DFT results

| Formula | Space group | Method | Remark | Result |
|---|---|---|---|---|
| trigonal Sc3Pd2Bi3 | P3m1 | r²SCAN+rVV10 | - | theoretical E_gap 0.00 eV |
| rhombohedral RbTlO2 | R-3m | GGA-PBEsol | without LO-TO splitting | top zone-centre optical mode 412 cm-1 |